Computed values

Q: What does r²SCAN+rVV10 give for Cs6H5Br in C2/m?
A: The E_hull is 30 meV atom⁻¹, the cohesive energy per atom is 2.05 eV/atom and the theoretical density is 3.56 g/cc.

Q: What does r²SCAN+U give for LaCr₂AmO₆ in Pmc2₁, no. 26?
A: The calculated direct band gap is 0.67 eV and the calculated band gap with SOC is 0.51 eV.

Task: estimate the mBEEF result for beta″-MgAl₃ (using the MgGa₃ cell parameters).
Answer: density of electronic states g(E) within roughly 0.2 eV on either side of the Fermi level 0.337 states/eV per atom

Task: estimate the r²SCAN result for BaNb₄O₁₁ in P6₃22, no. 182.
Answer: NN Nb–O separation 1.96 angstrom and NN Ba–O separation 2.61 angstrom

Q: What does r²SCAN give for MnPd3Zn12 in P4/mmm?
A: The density of states at the Fermi level is 0.31 per eV per atom.

Q: What does r²SCAN give for TiPtNiZn in I4̄m2, no. 119 (-1.5% axial strain in the [100] direction) (remark: without LO-TO splitting)?
A: The highest phonon wavenumber at q = 0 (without LO–TO splitting) is 281 cm-1.

Task: estimate the r²SCAN result for Li₃AlGeO₅ in Pna2₁, no. 33.
Answer: EFG Vzz (Al) -1.21 ×10²¹ V/m², Al-site field-gradient asymmetry parameter 0.35, size of the Al NMR quadrupolar coupling CQ 4.28 MHz, highest nuclear quadrupole resonance frequency of aluminum 1.25 MHz, EFG Vzz (Ge) -9.60 ×10²¹ V/m² and Ge-site field-gradient asymmetry parameter 0.82

Task: estimate the r²SCAN result for YNiB4 in I4/mmm.
Answer: formation energy from the elements -0.63 eV/atom

Q: What does SevenNet-0+D3(BJ) (machine-learned potential) give for alpha-krypton difluoride in I4/mmm, no. 139 (pressure: 4 GPa)?
A: The lowest optical phonon frequency at Γ (imaginary shown as negative) is 64.42 cm-1.

Task: estimate the r²SCAN result for BaPt5In2 in Imm2.
Answer: mean atomic volume 20.4 Å³ per atom

Task: estimate the r²SCAN result for Ca₃ZnO in Pm3̄m, no. 221.
Answer: E_surf for the lowest-energy termination of the most easily formed face 0.68 J/m² and work function Φ for the most stable facet and termination 2.75 eV

Task: estimate the r²SCAN result for AlInBi₄Se₈ in P2/m, no. 10 (+2% axial strain in the [100] direction).
Answer: mean atomic volume 27.7 Å³ per atom

Q: What does r²SCAN give for CuPtO₂ in Pmna, no. 53 (temp. 300 K)?
A: The lattice thermal conductivity κL in the a direction is 56 W/(m K), the κph ∥ b is 41 W/(m K) and the c-axis lattice thermal conductivity is 54 W/(m K).

Task: estimate the rev-vdW-DF2 result for Cd₃Hg₃Se₂Te₃S in Cm, no. 8.
Answer: calculated Eg 0.00 eV

Q: What does r²SCAN+U give for Ca₂FeAl₂HSi₄BO₁₆ in P1̄, no. 2?
A: The NN H–O separation is 0.97 angstrom, the NN B–O separation is 1.44 angstrom, the NN Si–O separation is 1.59 angstrom, the NN Al–O separation is 1.85 angstrom, the NN Fe–O separation is 2.00 angstrom and the NN Ca–O separation is 2.24 angstrom.

Q: What does r²SCAN give for BaPd2Ge in Pmmn?
A: The partial DOS of Ba 5d states at EF per eV and Ba atom is 0.35, the partial DOS of Pd 4d states at EF per eV and Pd atom is 0.22, the partial DOS of Ge 4s states at EF per eV and Ge atom is 0.038 and the partial DOS of Ge 4p states at EF per eV and Ge atom is 0.48.